- Na2LiSb (F-43m): r²SCAN+rVV10 formation energy from the elements -0.59 eV/atom
- intermetallic FeGa2 (I4/mmm, no. 139), without spin polarization: r²SCAN average volume per atom 14.9 Å³/atom